Computed values

We ran DFT-r2SCAN on La2Pd4In5 in Fmmm and found that its volume of the conventional unit cell is 1005 Å³ and its number of atoms in the cell is 44.
We ran rVV10 on C12H10P2Te2 in P1 (remark: doubtful: it relaxed to a cell whose proportions differ from the given one's by over 8%) and found that its volume of the conventional unit cell is 341.8 Å³ and its number of atoms in the cell is 26.
When BaTl2 in Imma is calculated with SevenNet-l3i5 (machine-learned potential), the volume of the conventional unit cell is 428.8 Å³ and the number of atoms in the cell is 12.
When Hf5Rh in C2/m is calculated with DFT-r2SCAN, the volume of the conventional unit cell (Z = 2) is 244.9 Å³ and the volume per atom is 20.40 Å³.
When PtCoO2 in R-3m is calculated with PET-OMat-S (machine-learned potential), the volume of the conventional unit cell (hexagonal axes, Z = 3) is 125.9 Å³.
When CsSnP in P63mc is calculated with LAK, the volume of the conventional unit cell (6 atoms) is 212.8 Å³ and the volume per atom is 35.46 Å³.
We ran r²SCAN+rVV10 on ScSeBr in Pmmn and found that its volume of the conventional unit cell is 160.0 Å³, its number of formula units Z is 2 and its volume per atom is 26.67 Å³.
We ran SevenNet-0 (machine-learned potential) on Lu2BiO2 in I4/mmm and found that its volume of the conventional unit cell (10 atoms) is 195.9 Å³.
We ran SevenNet-l3i5 (machine-learned potential) on Al2In2PAs3 in Amm2 and found that its volume of the conventional unit cell (16 atoms) is 410.7 Å³.
When CdZnS2 in R3m is calculated with AM05, the volume of the conventional unit cell (hexagonal axes) is 265.8 Å³ and the number of formula units Z is 3.
We ran r²SCAN+D3(BJ) on LaRu2Si2N in I4/mmm and found that its volume of the conventional unit cell is 190.2 Å³, its number of formula units Z is 2 and its volume per atom is 15.85 Å³.
When MgCd4SeTe4 in Imm2 is calculated with DFT (LDA), the volume of the conventional unit cell is 638.0 Å³, the number of formula units Z is 2 and the volume per atom is 31.90 Å³.
We ran MACE-MPA-0 (machine-learned potential) on TiSiC2 in P63mc and found that its volume of the conventional unit cell is 190.2 Å³ and its number of formula units Z is 4.
We ran r²SCAN+U on Ho13Cr5Sb6O42 in P-1 and found that its volume of the conventional unit cell (Z = 1) is 798.6 Å³.
We ran r²SCAN+D4 on Bi2Ge3Te6 in R3m and found that its volume of the conventional unit cell (hexagonal axes) is 1023 Å³ and its number of atoms in the cell is 33.
We ran DFT-r2SCAN on In2AlPAs2 in P3m1 and found that its volume of the conventional unit cell is 153.8 Å³ and its number of atoms in the cell is 6.
We ran DFT-r2SCAN on YCuTe2 in P2/m and found that its volume of the conventional unit cell is 224.3 Å³ and its number of formula units Z is 2.
We ran DFT-r2SCAN on Cs4Zn2SnSi in Amm2 and found that its volume of the conventional unit cell is 656.5 Å³ and its number of atoms in the cell is 16.
When CoSeCl in C2/m is calculated with DFT (LDA), the volume of the conventional unit cell is 209.1 Å³ and the number of formula units Z is 4.
We ran DFT-r2SCAN on KMn4AsSe3 in Pm and found that its volume of the conventional unit cell (9 atoms) is 249.5 Å³.
When VMo3 in Cmmm is calculated with PET-OMat-S (machine-learned potential), the volume of the conventional unit cell (8 atoms) is 121.5 Å³.
When FeIn2S4 in P-3m1 is calculated with r²SCAN+rVV10, the volume of the conventional unit cell (Z = 1) is 160.6 Å³.
When Np2Ni21B6 in Fm-3m is calculated with DFT-r2SCAN, the volume of the conventional unit cell (116 atoms) is 1187 Å³.
We ran r²SCAN+rVV10 on TaRhP in Pnma and found that its volume of the conventional unit cell is 167.5 Å³ and its number of formula units Z is 4.
We ran vdW-DF-cx on simple cubic Bi and found that its volume of the conventional unit cell is 34.19 Å³, its number of atoms in the cell is 1 and its volume per atom is 34.19 Å³.
We ran DFT-PBE on MnPdF6 in Fm-3m and found that its volume of the conventional unit cell is 500.8 Å³, its number of formula units Z is 4 and its volume per atom is 15.65 Å³.
When Ba2WRe2O12 in C2/c is calculated with DFT-PBEsol, the volume of the conventional unit cell is 1205 Å³, the number of atoms in the cell is 68 and the volume per atom is 17.72 Å³.
When K2ZrF6 in C2/c is calculated with DFT-PBE, the volume of the conventional unit cell (36 atoms) is 549.7 Å³.
We ran DFT-r2SCAN on 4BS (Pb5SO8) and found that its volume of the conventional unit cell is 1008 Å³ and its number of atoms in the cell is 56.
When Dy5S4 in R-3m is calculated with DFT-r2SCAN, the volume of the conventional unit cell (hexagonal axes) is 607.2 Å³ and the number of atoms in the cell is 27.
We ran DFT-r2SCAN on NiCu6Zn in P4/mmm and found that its volume of the conventional unit cell is 92.05 Å³ and its number of atoms in the cell is 8.
We ran DFT-PBEsol on WPd7Pt in Imm2 and found that its volume of the conventional unit cell is 262.4 Å³, its number of formula units Z is 2 and its volume per atom is 14.58 Å³.